* Y3Ge7 (Cmmm): PET-MAD-S 1.6 (machine-learned potential) formation enthalpy -0.55 eV/atom
* BeZn2S3 (Imm2): vdW-DF3-opt2 formation enthalpy -1.01 eV/atom
* Cu2CdSnS2Se2 (Fmm2): r2SCAN meta-GGA formation enthalpy -0.49 eV/atom
* (NHXeSF5)(AsF6) (P-1): r2SCAN+rVV10 formation enthalpy -1.59 eV/atom
* Cd4S2SeTe (I-4): HSE06 hybrid DFT formation enthalpy -0.69 eV/atom
* Pb3Sn3Se2Te4 (C2/m): r2SCAN meta-GGA (remark: doubtful: it includes the strain energy of another functional's geometry) formation enthalpy -0.42 eV/atom
* BaGa4O7 (C2/c): r2SCAN meta-GGA formation enthalpy -2.29 eV/atom
* RbFeMo2O8 (P-3m1): PBE+U formation enthalpy -2.01 eV/atom
* La2Pt6AlGe (C2/m): r2SCAN meta-GGA formation enthalpy -1.00 eV/atom
* C10H8Cl2MnN2 (Pban): r2SCAN+rVV10 formation enthalpy -0.23 eV/atom
* ScZr2NbO8 (I-4): mBEEF (remark: doubtful: it includes the strain energy of another functional's geometry) formation enthalpy -3.52 eV/atom
* MoMn4OsZn2C (Pmmm): r2SCAN meta-GGA formation enthalpy -0.02 eV/atom
* MgTa2O5 (Cmcm): r2SCAN meta-GGA formation enthalpy -2.77 eV/atom
* Ni5Ga2Al (Cmmm): r2SCAN meta-GGA formation enthalpy -0.42 eV/atom
* SrSc2S4 (Pnma): r2SCAN+rVV10 formation enthalpy -2.34 eV/atom
* Hf3Fe8Zn (R3m): r2SCAN meta-GGA formation enthalpy -0.16 eV/atom
* Ga4BAs5 (I-4m2): r2SCAN meta-GGA formation enthalpy -0.27 eV/atom
* CrCo3 (I4/mmm): r2SCAN meta-GGA formation enthalpy 0.17 eV/atom
* Ti3C2N (I4/mmm): DFT (PBEsol) formation enthalpy -1.29 eV/atom
* MoAu4 (C2/m): r2SCAN meta-GGA (remark: doubtful: it includes the strain energy of another functional's geometry) formation enthalpy 0.26 eV/atom
* La6As2PSe3 (C2/m): r2SCAN+rVV10 formation enthalpy -2.12 eV/atom
* Na2YBiO4 (P2/m): r2SCAN+D3(BJ) formation enthalpy -2.27 eV/atom
* Pt8Pd2ZnHg (I4/mmm): r2SCAN meta-GGA formation enthalpy -0.09 eV/atom
* Cs2Ir2P2Cl (I4/mmm): r2SCAN+rVV10 formation enthalpy -1.20 eV/atom